Calculated properties

tetragonal CaRhAl4Si2 (P4/mmm) / r2SCAN / electron-phonon resistivity at 300 K: 26.5 μΩ·cm